| Compound | Space group | Case | Theory | Remark | Result |
|---|---|---|---|---|---|
| BeO | - | F migration by the interstitial mechanism, wurtzite, charge -1 | CCSD(T) embedded in RPA+ | this method missed its lab check | diffusion barrier in the (0 0 1) plane 0.63 eV |
| Cu₂O (cuprous oxide) | Pn3̄m, cubic | interstitial gallium (Gaᵢ) diffusion, cuprite, singly positive | DFT-HSE06 | - | energy barrier for three-dimensional migration 0.64 eV |
| MgO (magnesium oxide) | Fm3̄m, cubic | interstitial aluminum (Alᵢ) diffusion, rock-salt, triply positive | DFT-HSE06 | - | energy barrier for three-dimensional migration 1.22 eV |
| GaP (gallium phosphide) | - | interstitial sodium (Naᵢ) diffusion, zinc-blende, singly positive | RPA+ on HSE06's orbitals | - | migration barrier in all three dimensions 1.13 eV |
| As₂GaIn | - | interstitial iron (Feᵢ) diffusion, ordered zinc-blende, singly positive, unpaired electrons: 3 | DFT-HSE06 | The search reached its limit of time before it had tried every likely hop, so a lower path is likelier than usual | diffusion barrier in the (0 0 1) plane 0.34 eV |
| Sr₂N (strontium subnitride) | R3̄m, rhombohedral | strontium vacancy hopping, path: the easiest | r2SCAN+rVV10 on a learned potential's paths | - | migration barrier 0.78 eV |
| HfO2 | - | S migration by the vacancy mechanism, polar orthorhombic, on O's site, paired with a vacancy of O, charge +2 | DFT-HSE06 | this method missed its lab check | diffusion barrier along [0 0 1] 1.61 eV |
| SiC (silicon carbide) | - | interstitial calcium (Caᵢ) diffusion, 3C, doubly positive | DFT-r2SCAN | this method missed its lab check | migration barrier in all three dimensions 1.53 eV |
| GeSi | - | interstitial carbon (Cᵢ) diffusion, ordered zinc-blende, net charge 0 | DFT-r2SCAN | - | migration barrier in all three dimensions 0.87 eV |
| AlAs (aluminum arsenide) | F4̄3m, cubic | interstitial silver (Agᵢ) diffusion, zinc-blende, singly positive | DFT-HSE06 | - | energy barrier for three-dimensional migration 0.34 eV |
| LiCl (lithium chloride) | - | chlorine vacancy hopping, rock-salt, singly positive | CCSD(T) embedded in RPA+ | - | barrier height for a single migration step of 3.61 Å (shortest jump length) 0.74 eV |
| HfSiO₄ (hafnium silicate) | I4₁/amd, tetragonal | interstitial indium (Inᵢ) diffusion, zircon-type, triply positive | DFT-r2SCAN | - | migration energy barrier along the [0 0 1] direction 0.39 eV; upper bound on the 3D migration barrier 1.66 eV |
| ZrSiO4 | I41/amd | In migration by the interstitial mechanism, zircon-type, charge +1 | DFT-r2SCAN | - | migration energy barrier along the [0 0 1] direction 0.17 eV; upper bound on the 3D migration barrier 1.75 eV |
| Si₃N₄ (silicon nitride) | - | interstitial sulfur (Sᵢ) diffusion, β-phase, net charge 0 | RPA+ on r2SCAN's orbitals | this method missed its lab check | diffusion barrier along [0 0 1] 0.69 eV |
| GaAs (gallium arsenide) | F4̄3m, cubic | interstitial chlorine (Clᵢ) diffusion, zinc-blende, singly positive | DFT-HSE06 | - | energy barrier for three-dimensional migration 1.23 eV |
| Al2O3 | - | Sn migration by the interstitial mechanism, corundum, charge +4 | RPA+ on r2SCAN's orbitals | 1 of the search's elastic bands or relaxations gave no result, which could hide a lower path; In r2SCAN a form with the displaced host atom further from the guest, or the host further rearranged, lies up to 0.4 eV below the lowest compact form; this method missed its lab check | migration barrier in all three dimensions 4.01 eV |
| C (carbon) | - | interstitial manganese (Mnᵢ) diffusion, diamond-cubic, net charge 0, unpaired electrons: 1 | DFT-HSE06 | If the spin changes on the way, to 3 unpaired electrons, the barrier in r2SCAN could be as low as 1.38 eV; If the spin changes on the way, to 3 unpaired electrons, the barrier in HSE06 could be as low as 0.82 eV | migration barrier in all three dimensions 1.34 eV |
| BAs (boron arsenide) | - | interstitial chlorine (Clᵢ) diffusion, zinc-blende, singly negative | DFT-HSE06 | this method missed its lab check | migration barrier in all three dimensions 1.72 eV |
| cubic SrTiO3 | Pm-3m | Sr migration by the vacancy mechanism, charge: 2, path: the easiest | r2SCAN on a learned potential's paths | - | migration barrier 3.97 eV |
| In2O3 | - | Ni migration by the interstitial mechanism, bixbyite, charge +2, unpaired electrons: 2 | RPA+ on HSE06's orbitals | this method missed its lab check | migration barrier in all three dimensions 1.30 eV |
| AlN (aluminum nitride) | P6₃mc, hexagonal | interstitial zirconium (Zrᵢ) diffusion, wurtzite, doubly positive | DFT-HSE06 | - | migration energy in the (0 0 1) plane 2.06 eV |
| ZnS (zinc sulfide) | - | interstitial nickel (Niᵢ) diffusion, zinc-blende, net charge 0 | RPA+ on HSE06's orbitals | this method missed its lab check | migration barrier in all three dimensions 0.73 eV |